1. Na₂BO₃H (Pnma, #62): DFT (r2SCAN) mean net atomic charge of Na from Bader analysis 0.88 e, mean net atomic charge of H from Bader analysis 0.62 e, mean net atomic charge of B from Bader analysis 2.40 e, mean net atomic charge of O from Bader analysis -1.59 e
2. Al₃PtY₃ (C2/m, #12): DFT (r2SCAN) mean net atomic charge of Y from Bader analysis 1.58 e, mean net atomic charge of Pt from Bader analysis -3.35 e, mean net atomic charge of Al from Bader analysis -0.47 e
3. In₂Mg₂La₂Ba (R3̄m, #166): DFT (r2SCAN) mean net atomic charge of Ba from Bader analysis 1.24 e, mean net atomic charge of La from Bader analysis 0.86 e, mean net atomic charge of Mg from Bader analysis 1.09 e, mean net atomic charge of In from Bader analysis -2.57 e
4. AgY₂Ge (Amm2, #38): DFT (r2SCAN) mean net atomic charge of Y from Bader analysis 1.67 e, mean net atomic charge of Ag from Bader analysis -1.55 e, mean net atomic charge of Ge from Bader analysis -1.78 e
5. Ni₃Li₂TeO₈ (C2/m, #12): r2SCAN+U mean net atomic charge of Li from Bader analysis 0.91 e, mean net atomic charge of Ni from Bader analysis 1.41 e, mean net atomic charge of Te from Bader analysis 3.37 e, mean net atomic charge of O from Bader analysis -1.18 e
6. AlRuY₂ (P4/mmm, #123): DFT (r2SCAN) mean net atomic charge of Y from Bader analysis 1.48 e, mean net atomic charge of Ru from Bader analysis -1.84 e, mean net atomic charge of Al from Bader analysis -1.12 e